Formula & Symmetry & Functional & Shear modulus [GPa] & E [GPa] & Poisson ratio & ρ [g/cc] & K [GPa] & Elastic anisotropy (universal index) \\
\hline
BaO$_{7}$Si$_{2}$Zr & C2 & DFT-r2SCAN & 59.9 & 156 & 0.30 & 4.44 & 127 & 1.9 \\